orthorhombic cerium silver silicide CeAgSi2 (space group Cmcm) / GGA-PBEsol / volume of the unit cell: 298.7 Å³ / number of formula units Z: 4 / volume per atom: 18.67 Å³